[HSE06+D3] tetragonal Cs2PbI2Br2 (I4/mmm, No. 139): calculated Eg (direct) = 2.61 eV, density ρ = 4.61 g/cc, ΔE vs. competing phases = 27 meV/atom
[rev-vdW-DF2] orthorhombic Pb2Bi2O4S (Cmmm, No. 65): density ρ = 7.84 g/cc, ΔE vs. competing phases = 109 meV/atom